Within PBE+D3(BJ), Sb2Te3 (Pnma) is found to have a unit cell volume (Z = 4) of 632.9 Å³.

Within DFT-LDA, PbTiO3 (Pm-3m) is found to have a unit-cell volume (Z = 1) of 58.60 Å³ and a volume per atom of 11.72 Å³.